DFT results

Task: estimate the PBEsol+DMFT result for Hf4Nb4Mo (I4/mmm) (using the Ta4Nb4Mo cell parameters).
Answer: linear specific heat coefficient γ 34.470 mJ/(mol K²)